First-principles data

With r2SCAN meta-GGA, we obtain for LaCoGe₃ (#107) a shear modulus G of 59.4 GPa, a Young's modulus E of 149 GPa, a transverse contraction ratio of 0.26, a crystal density of 7.43 g/cc, a bulk modulus of 103 GPa and a universal anisotropy index A^U of 0.03.
With r2SCAN meta-GGA, we obtain for titanium aluminide (TiAl) (#141) a shear modulus G of 48.2 GPa, a Young's modulus E of 128 GPa, a transverse contraction ratio of 0.32, a crystal density of 3.83 g/cc, a bulk modulus of 120 GPa and a universal anisotropy index A^U of 31. As measured, TiAl (P4/mmm) has a shear modulus of 66 GPa, a Young's modulus of 173 GPa and a density of 3.9 g/cm³. As measured, TiAl (γ, P4/mmm) has a Poisson's ratio of 0.238 and a bulk modulus of 111 GPa.
Calculations on PdPt₂Sn₄ (#166) with r2SCAN meta-GGA yield a shear modulus G of 38.9 GPa, a Young's modulus E of 105 GPa, a transverse contraction ratio of 0.35, a crystal density of 10.9 g/cc, a bulk modulus of 118 GPa and a universal anisotropy index A^U of 0.47.
With r2SCAN+rVV10, we obtain for Ba₂Ca₂Bi₃ (#12) a shear modulus G of 15.4 GPa, a Young's modulus E of 39.1 GPa, a transverse contraction ratio of 0.27, a crystal density of 5.80 g/cc, a bulk modulus of 26.5 GPa and a universal anisotropy index A^U of 1.0.
Calculations on Li₂Pr₂Ge₃ (#63) with r2SCAN meta-GGA yield a shear modulus G of 49.7 GPa, a Young's modulus E of 119 GPa, a transverse contraction ratio of 0.20, a crystal density of 5.81 g/cc, a bulk modulus of 65.0 GPa and a universal anisotropy index A^U of 0.27.
Calculations on ScPt₅Ge (#123) with r2SCAN meta-GGA yield a shear modulus G of 85.8 GPa, a Young's modulus E of 227 GPa, a transverse contraction ratio of 0.32, a crystal density of 16.1 g/cc, a bulk modulus of 210 GPa and a universal anisotropy index A^U of 0.24.
Calculations on CaLaAlO₄ (#107) with r2SCAN meta-GGA yield a shear modulus G of 90.5 GPa, a Young's modulus E of 230 GPa, a transverse contraction ratio of 0.27, a crystal density of 5.30 g/cc, a bulk modulus of 169 GPa and a universal anisotropy index A^U of 0.43.
Calculations on Hf2Zr2O (P4/mmm) with DFT-LDA yield a shear modulus G of 78 GPa and a Young's modulus E of 199 GPa.
With r2SCAN meta-GGA, we obtain for ZnSnP2 (P-42c) a shear modulus G of 44 GPa and a Young's modulus E of 110 GPa.
Calculations on LiNi₄Cd₈ (#139) with r2SCAN meta-GGA yield a shear modulus G of 36 GPa and a Young's modulus E of 94 GPa.
With r2SCAN+U, we obtain for BiMg₂FeO₆ (#146) a shear modulus G of 79 GPa and a Young's modulus E of 201 GPa.
With r2SCAN+U+rVV10, we obtain for CuZn₃O₄ (#7) a shear modulus G of 33 GPa and a Young's modulus E of 91 GPa.
Calculations on Na₂SiO₂(OH)₂·4H₂O (#2) with r2SCAN+rVV10 yield a shear modulus G of 13.0 GPa, a Young's modulus E of 35.1 GPa, a transverse contraction ratio of 0.35, a crystal density of 1.82 g/cc, a bulk modulus of 37.6 GPa and a universal anisotropy index A^U of 0.55. As measured, it has a density of 1.749 g/cm³.
With r2SCAN meta-GGA, we obtain for La₅Cu₂Zn (#140) a shear modulus G of 14.3 GPa, a Young's modulus E of 38.2 GPa, a transverse contraction ratio of 0.34, a crystal density of 6.63 g/cc, a bulk modulus of 38.8 GPa and a universal anisotropy index A^U of 0.18.
Calculations on NaCSO₃Cl₃·H₂O (#14) with r2SCAN+rVV10 yield a shear modulus G of 7.8 GPa, a Young's modulus E of 20.3 GPa, a transverse contraction ratio of 0.31, a crystal density of 2.22 g/cc, a bulk modulus of 16.7 GPa and a universal anisotropy index A^U of 0.98.
Calculations on La4YSb5 (I4/m) with r2SCAN+rVV10 yield a shear modulus G of 34.1 GPa, a Young's modulus E of 85.7 GPa, a transverse contraction ratio of 0.26, a crystal density of 6.16 g/cc, a bulk modulus of 58.6 GPa and a universal anisotropy index A^U of 1.5.
Calculations on HfNbCN (#123) with r2SCAN meta-GGA yield a shear modulus G of 189 GPa and a Young's modulus E of 467 GPa.
With r2SCAN meta-GGA, we obtain for CaPtZn₂Si (#44) a shear modulus G of 31.9 GPa, a Young's modulus E of 86.0 GPa, a transverse contraction ratio of 0.35, a crystal density of 7.35 g/cc, a bulk modulus of 91.9 GPa and a universal anisotropy index A^U of 0.43.
Calculations on Zr₅Ru₄Ir (#123) with r2SCAN meta-GGA yield a shear modulus G of 79.6 GPa, a Young's modulus E of 210 GPa, a transverse contraction ratio of 0.32, a crystal density of 10 g/cc, a bulk modulus of 195 GPa and a universal anisotropy index A^U of 0.19.
With r2SCAN meta-GGA, we obtain for NiRh₄Zn₅ (#123) a shear modulus G of 81.8 GPa, a Young's modulus E of 215 GPa, a transverse contraction ratio of 0.31, a crystal density of 10.2 g/cc, a bulk modulus of 191 GPa and a universal anisotropy index A^U of 0.83.
With r2SCAN meta-GGA, we obtain for Zr₂PtZn₁₆ (#160) a shear modulus G of 64.6 GPa, a Young's modulus E of 164 GPa, a transverse contraction ratio of 0.27, a crystal density of 8.46 g/cc, a bulk modulus of 118 GPa and a universal anisotropy index A^U of 0.02.
Calculations on Ba5Ge2N6 (C2/c) with r2SCAN meta-GGA yield a shear modulus G of 25.2 GPa, a Young's modulus E of 67.2 GPa, a transverse contraction ratio of 0.34, a crystal density of 5.78 g/cc, a bulk modulus of 65.1 GPa and a universal anisotropy index A^U of 0.98.
Calculations on VMoAl (#156) with r2SCAN meta-GGA yield a shear modulus G of 89.7 GPa, a Young's modulus E of 233 GPa, a transverse contraction ratio of 0.30, a crystal density of 6.59 g/cc, a bulk modulus of 192 GPa and a universal anisotropy index A^U of 0.90.
With r2SCAN+rVV10, we obtain for MgSb₄Te₇ (#164) a shear modulus G of 19.9 GPa, a Young's modulus E of 49.7 GPa, a transverse contraction ratio of 0.25, a crystal density of 6.11 g/cc, a bulk modulus of 30.5 GPa and a universal anisotropy index A^U of 1.1.